Zr2Rh5Ge (No. 55) by r²SCAN => bulk modulus 216 GPa
LiBiMgO4 (No. 74) by HSE06 => computed band gap 2.6 eV
ScCuS2 (No. 166) by PBEsol => hole mass (harmonic mean over directions) 0.445 m_e
InSb by LDA => Vickers hardness (empirical estimate) 3.334 GPa, longitudinal speed of sound in a polycrystal 3.621 km/s, transverse speed of sound in a polycrystal 1.935 km/s, elastic Debye temperature 200.0 K [measured: Knoop hardness 2.2 GPa (sphalerite, 25 g load), longitudinal speed of sound 3.7 km/s, transverse speed of sound 1.91 km/s (293 K), Debye temperature 202 K]
CaBiO3 (No. 146) by r2SCAN + SOC => valence spin splitting 6 meV, conduction spin splitting 13 meV, conduction spin splitting coefficient α 0.19 eV Å
LaMgCo (No. 63) by r2SCAN + SOC => orbital moments (spins along [1 −0.02 0], Co) 0.061 μB, orbital moments (spins along c, Co) 0.061 μB
PtAgAu (No. 156) by r²SCAN => resistivity times mean free path along worst axis 15.2 ×10⁻¹⁶ Ω m²
RaSrBr4 (R-3m), +2% biaxial strain in the (0001) plane by PET-MAD-S 1.6+D3(BJ) (machine-learned potential) => volume 37 Å³/atom
YRuSiO6 (No. 163) by r²SCAN => magnetic moment 0.0 μB/atom
SrPd2Al (No. 194) by r²SCAN => plasma frequency 5.56 eV, rms Fermi velocity 7.68 ×10⁵ m/s, resistivity times mean free path 12.9 ×10⁻¹⁶ Ω m², lowest plasma frequency 3.39 eV, highest plasma frequency 6.37 eV, resistivity times mean free path along best axis 10.2 ×10⁻¹⁶ Ω m²
Zr4Rh3Ge (No. 6) by r²SCAN => electrons per atom (filled shells, Ge 4p) 3.1, band centre from the Fermi level (filled shells, Ge 4p) -3.09 eV
Ta5W4 (No. 139) by r²SCAN => states at Fermi level with spin-orbit coupling 0.77 per eV per atom, cohesive energy with spin-orbit coupling 7.64 eV/atom